DFT results

[r2SCAN, harmonic] TlSbO4 (P21/c), element: Tl: one-dimensional root-mean-square displacement of thallium at 298 K from r2SCAN = 0.082 Å